DFT results

| Crystal | Space group | Case | Method | Result |
|---|---|---|---|---|
| c-Si | - | substitutional phosphorus impurity next to a substitutional indium impurity | DFT-r2SCAN | lowest energy found at a separation of 3.85 Å relative to the nearest-neighbor pair (charge state 0) 0.53 eV; lowest energy found at a separation of 4.52 Å relative to the nearest-neighbor pair (charge state 0) 0.63 eV; lowest energy found at a separation of 5.45 Å relative to the nearest-neighbor pair (charge state 0) 0.65 eV |
| TaMnNi<sub>14</sub> | P4/mmm | - | DFT-r2SCAN | average volume per atom 11.1 Å³ per atom |
| Tl<sub>2</sub>Cu<sub>2</sub>ZrSe<sub>4</sub> | C2/m | (001) plane strained biaxially by -1% | DFT-HSE06 | theoretical min. direct gap 0.874 eV |
| Rh<sub>5</sub>Sn | Cmmm | - | DFT-r2SCAN | bulk modulus B 240 GPa |
| Sr<sub>2</sub>Ni<sub>3</sub>PdSb<sub>4</sub> | P-4m2 | - | DFT-r2SCAN | number of 5p electrons per antimony atom in filled states 3.9; centre of gravity of the occupied Sb 5p states with respect to the Fermi energy -3.40 eV |
| TaRhGe | Pnma | - | DFT-r2SCAN | real part of the dielectric function at 633 nm 5.7; imaginary part of the dielectric constant at a wavelength of 633 nm 24 |
| LiTlSrO3 | P21/m | - | DFT-r2SCAN | average volume per atom 13.9 Å³ per atom |
| Mg<sub>3</sub>TcH<sub>7</sub> | P6<sub>3</sub>/mmc | - | DFT-r2SCAN | number of 4d electrons per technetium atom in filled states 7.0; centre of gravity of the occupied Tc 4d states with respect to the top of the valence band -1.30 eV; number of 1s electrons per hydrogen atom in filled states 1.4; centre of gravity of the occupied H 1s states with respect to the top of the valence band -3.79 eV |